## K2SrPbCl6 (space group P21/c)
r2SCAN+rVV10 results
field gradient Vzz (K): -1.12 ×10²¹ V/m²
field gradient's asymmetry (K): 0.83
quadrupole coupling size (K): 1.63 MHz
highest NQR line (K): 0.901 MHz
field gradient Vzz (Sr): -0.77 ×10²¹ V/m²
field gradient's asymmetry (Sr): 0.69

## RhLaSbO6 (space group P312)
r2SCAN results
field gradient Vzz (Sb): 7.32 ×10²¹ V/m²
field gradient's asymmetry (Sb): 0.16
quadrupole coupling size (Sb): 96.0 MHz
highest NQR line (Sb): 28.7 MHz
field gradient Vzz (O): -9.69 ×10²¹ V/m²
field gradient's asymmetry (O): 0.57

## La2SrSbN (space group P4/mmm)
r2SCAN+rVV10 results
field gradient Vzz (Sr): -14.2 ×10²¹ V/m²
field gradient's asymmetry (Sr): 0.00
quadrupole coupling size (Sr): 105 MHz
highest NQR line (Sr): 17.5 MHz
field gradient Vzz (La): -34.6 ×10²¹ V/m²
field gradient's asymmetry (La): 0.06

## cubic Laves phase Mn2U
r2SCAN results
field gradient Vzz (U): 0.00 ×10²¹ V/m²
field gradient Vzz (Mn): -5.04 ×10²¹ V/m²
field gradient's asymmetry (Mn): 0.00
quadrupole coupling size (Mn): 40.2 MHz
highest NQR line (Mn): 12.1 MHz

## KFe3(SeO4)2(OH)6 (space group R-3m)
r2SCAN+U results
field gradient Vzz (K): -0.53 ×10²¹ V/m²
field gradient's asymmetry (K): 0.04
quadrupole coupling size (K): 0.779 MHz
highest NQR line (K): 0.390 MHz
field gradient Vzz (Fe): 6.26 ×10²¹ V/m²
field gradient's asymmetry (Fe): 0.24

## Zn3GaO4 (space group I-42m)
r2SCAN results
field gradient Vzz (Ga): -0.10 ×10²¹ V/m²
field gradient's asymmetry (Ga): 0.00
quadrupole coupling size (Ga): 0.415 MHz
highest NQR line (Ga): 0.207 MHz
field gradient Vzz (O): 2.80 ×10²¹ V/m²
field gradient's asymmetry (O): 0.11

## Bi5Ti2O12 (space group C2/m)
r2SCAN results
field gradient Vzz (Ti): -4.24 ×10²¹ V/m²
field gradient's asymmetry (Ti): 0.90
quadrupole coupling size (Ti): 25.3 MHz
highest NQR line (Ti): 4.95 MHz

## Hg2AgRbBr6 (space group C2/c)
r2SCAN+rVV10 results
field gradient Vzz (Rb): -3.38 ×10²¹ V/m²
field gradient's asymmetry (Rb): 0.13
quadrupole coupling size (Rb): 10.9 MHz
highest NQR line (Rb): 5.48 MHz
field gradient Vzz (Ag): -8.77 ×10²¹ V/m²
field gradient's asymmetry (Ag): 0.10

## Mo7V (space group P4/mmm)
r2SCAN results
field gradient Vzz (V): -0.14 ×10²¹ V/m²
field gradient's asymmetry (V): 0.00
quadrupole coupling size (V): 0.180 MHz
highest NQR line (V): 0.039 MHz

## Rh6Mg5Te (space group Cmmm)
r2SCAN results
field gradient Vzz (Te): -3.45 ×10²¹ V/m²
field gradient's asymmetry (Te): 0.04

## CoAuF5 (space group C2/c)
r2SCAN+U results
field gradient Vzz (Co): 9.11 ×10²¹ V/m²
field gradient's asymmetry (Co): 0.40
quadrupole coupling size (Co): 92.5 MHz
highest NQR line (Co): 19.5 MHz

## CdCaNa2F6 (space group P2_1/c)
r2SCAN results
field gradient Vzz (Na): -1.09 ×10²¹ V/m²
field gradient's asymmetry (Na): 0.25
quadrupole coupling size (Na): 2.75 MHz
highest NQR line (Na): 1.39 MHz
field gradient Vzz (Ca): 1.53 ×10²¹ V/m²
field gradient's asymmetry (Ca): 0.17

## ZnMg3Ba2 (space group R-3m)
r2SCAN results
field gradient Vzz (Ba): -2.43 ×10²¹ V/m²
field gradient's asymmetry (Ba): 0.00
quadrupole coupling size (Ba): 13.9 MHz
highest NQR line (Ba): 6.93 MHz
field gradient Vzz (Mg): 0.38 ×10²¹ V/m²
field gradient's asymmetry (Mg): 0.41

## LaRhZnGe2 (space group I-4m2)
r2SCAN results
field gradient Vzz (La): 0.42 ×10²¹ V/m²
field gradient's asymmetry (La): 0.00
quadrupole coupling size (La): 2.09 MHz
highest NQR line (La): 0.447 MHz
field gradient Vzz (Rh): -0.55 ×10²¹ V/m²
field gradient's asymmetry (Rh): 0.00

## Ir4TaCe2Si3 (space group P-4m2)
r2SCAN results
field gradient Vzz (Ta): 11.4 ×10²¹ V/m²
field gradient's asymmetry (Ta): 0.00
quadrupole coupling size (Ta): 878 MHz
highest NQR line (Ta): 188 MHz

## Ni2MnF6 (space group P-31m)
r2SCAN+U results
field gradient Vzz (Ni): 0.102 ×10²¹ V/m²
field gradient's asymmetry (Ni): 0.00
quadrupole coupling size (Ni): 0.399 MHz
highest NQR line (Ni): 0.199 MHz
field gradient Vzz (Mn): -0.082 ×10²¹ V/m²
field gradient's asymmetry (Mn): 0.00

## HfZrCSe (space group P63mc)
r2SCAN results
field gradient Vzz (Hf): 5.60 ×10²¹ V/m²
field gradient's asymmetry (Hf): 0.00
quadrupole coupling size (Hf): 456 MHz
highest NQR line (Hf): 97.8 MHz
field gradient Vzz (Zr): 1.69 ×10²¹ V/m²
field gradient's asymmetry (Zr): 0.00

## Mg3Eu4H14 (space group P-62m)
r2SCAN results
field gradient Vzz (Mg): 1.49 ×10²¹ V/m²
field gradient's asymmetry (Mg): 0.14
quadrupole coupling size (Mg): 7.19 MHz
highest NQR line (Mg): 2.15 MHz

## ZnY4N3 (space group P6_3/mmc)
r2SCAN results
field gradient Vzz (Zn): -7.81 ×10²¹ V/m²
field gradient's asymmetry (Zn): 0.00
quadrupole coupling size (Zn): 23.0 MHz
highest NQR line (Zn): 6.91 MHz

## SnAu2Te3 (space group P-3m1)
r2SCAN+rVV10 results
field gradient Vzz (Sn): -2.02 ×10²¹ V/m²
field gradient's asymmetry (Sn): 0.00
field gradient Vzz (Te): -11.9 ×10²¹ V/m²
field gradient's asymmetry (Te): 0.02

## PbCa5Se6 (space group C2/m)
r2SCAN+rVV10 results
field gradient Vzz (Pb): 1.03 ×10²¹ V/m²
field gradient's asymmetry (Pb): 0.08

## Sn2CuCa (space group Immm)
r2SCAN results
field gradient Vzz (Cu): 1.85 ×10²¹ V/m²
field gradient's asymmetry (Cu): 0.86
quadrupole coupling size (Cu): 9.85 MHz
highest NQR line (Cu): 5.50 MHz

## Pb3Rb2I8 (space group C2/m)
r2SCAN+rVV10 results
field gradient Vzz (Rb): -2.23 ×10²¹ V/m²
field gradient's asymmetry (Rb): 0.03
quadrupole coupling size (Rb): 7.20 MHz
highest NQR line (Rb): 3.60 MHz

## RhNi2Ca2 (space group Immm)
r2SCAN results
field gradient Vzz (Ca): -2.81 ×10²¹ V/m²
field gradient's asymmetry (Ca): 0.10
quadrupole coupling size (Ca): 2.77 MHz
highest NQR line (Ca): 0.593 MHz
field gradient Vzz (Ni): -2.80 ×10²¹ V/m²
field gradient's asymmetry (Ni): 0.76